Computed values

formula, space group, method, electric field gradient V_zz at Cu [×10²¹ V/m²], asymmetry parameter η of the Cu EFG tensor, magnitude of e²qQ/h at the Cu site [MHz], frequency of the uppermost Cu NQR line [MHz], electric field gradient V_zz at Zn [×10²¹ V/m²], asymmetry parameter η of the Zn EFG tensor
copper zinc tin selenide (Cu₂ZnSnSe₄), #121, DFT (r2SCAN), -1.11, 0.00, 5.88, 2.94, 0.06, 0.00